{"formula": "tetragonal Sr4CaSi3 (strontium calcium silicide)", "sg": "I4/mcm, No. 140", "xc": "r²SCAN", "unit-cell volume (32 atoms) [Å³]": 1004}